First-principles data

Formula; Symmetry; System; Method; Remark; Surface IP (HSE06) [eV]; Depth of the HSE06 conduction band minimum below the vacuum level [eV]
LiCuSiS3(010) surface; Cc; against: water; HSE06, as a correction to r2SCAN+rVV10; a learned potential puts a cut that couldn't be used 0.08 J/m² lower; 6.08; 2.92